DFT results

revTPSS predicts that CaLaPdAu (space group F-43m) has a volume of 24 Å³/atom.